CuPtPS₂ (Cmc2₁, No. 36) | hybrid DFT (HSE06) | calculated least direct gap: 1.26 eV | calculated band gap with spin-orbit coupling: 0.71 eV | calculated least direct gap with spin-orbit coupling: 1.30 eV
C₁₅H₈ClFO₂ (P1̄, No. 2) | hybrid DFT (HSE06) | calculated least direct gap: 3.77 eV | calculated band gap with spin-orbit coupling: 3.66 eV
Cs₃PaPu₂S₆ (C2/m, No. 12) | r2SCAN+rVV10 | states at Fermi level with spin-orbit coupling: 0.68 per eV per atom
Bi₃Sb₃S₂Te₇ (P1, No. 1), freestanding sheet, number of layers: 2 | mTASK (remark: doubtful) | surface ionization energy: 4.7 eV
TiV₃S₈ (P6₃mc, No. 186) | DFT (r2SCAN) | states at the Fermi level per eV per atom of its element (Ti 3d): 0.19 | states at the Fermi level per eV per atom of its element (V 3d): 0.44 | states at the Fermi level per eV per atom of its element (S 3p): 0.082
Cs₃Ce₂BiSe₆ (C2/m, No. 12) | r2SCAN+rVV10 | distance to the next valence band of its spin: 0.00 eV | distance to the valence top of the other spin: 1.55 eV
Pb4Zr2Ta2O13 (P1) | DFT (r2SCAN) (remark: signs depend on the cell's orientation) | second-harmonic coefficient (d14): -0.94 pm/V | second-harmonic coefficient (d23): -0.61 pm/V | second-harmonic coefficient (d13): -0.56 pm/V | second-harmonic coefficient (d12): 0.04 pm/V
La₆RhIr₂Pd (R3, No. 146) | DFT (r2SCAN) | electrons per atom (filled shells, La 5d): 2.0 | band centre from the Fermi level (filled shells, La 5d): -2.23 eV | electrons per atom (filled shells, La 4f): 0.2 | band centre from the Fermi level (filled shells, La 4f): -2.27 eV | electrons per atom (filled shells, Rh 4d): 8.3 | band centre from the Fermi level (filled shells, Rh 4d): -2.69 eV
Ruddlesden–Popper Sr₃Ti₂O₇, O 1s level, reference: IrO2, in space group 136 | DFT (r2SCAN) | binding energy from the valence band top: 527.68 eV | binding energy shift: -2.32 eV | initial state part of the shift: -3.55 eV | screening part of the shift: 1.24 eV
baddeleyite-type hafnium oxide, Lu–Sr complex (Lu_Hf–Sr_Hf) | PBE0 (remark: the host may rearrange around Lu_Hf–Sr_Hf(0); the host may rearrange around Lu_Hf–Sr_Hf(-1)) | transition level above valence band (0/-1): 1.19 eV
Al0.3125Ga0.6875As0.1875Sb0.8125/MgS0.4375Te0.5625 on GaSb(110) | HSE06 with spin–orbit coupling (remark: this method failed a lab check: barrier for electrons) | electron barrier from the first layer into the second: 0.446 eV
LaIrGe₂Si (I4mm, No. 107) | MACE-MPA-0 (machine-learned potential) (remark: without LO-TO splitting) | top optical phonon: 358 cm⁻¹
Sr2ScSbO6 (P21/c), electrons | r2SCAN with spin–orbit coupling | highest power factor over relaxation time (300 K): 9.1 ×10¹⁰ W/(m K² s) | highest power factor over relaxation time (600 K): 26 ×10¹⁰ W/(m K² s) | highest power factor over relaxation time (900 K): 45 ×10¹⁰ W/(m K² s)
NaAuSiH₆ (P1, No. 1) | DFT (r2SCAN) | r2SCAN gap without the coupling: 3.53 eV
YAgGe2 (P4/mmm) | DFT (r2SCAN) | states at the Fermi level per eV per atom of its element (Y 4d): 0.48 | states at the Fermi level per eV per atom of its element (Ag 4d): 0.071 | states at the Fermi level per eV per atom of its element (Ge 4s): 0.053 | states at the Fermi level per eV per atom of its element (Ge 4p): 0.39
NaTiVF₆ (C2/c, No. 15) | r2SCAN+U | nearest neighbours (Ti–F): 1.98 Å | nearest neighbours (V–F): 2.07 Å | nearest neighbours (Na–F): 2.30 Å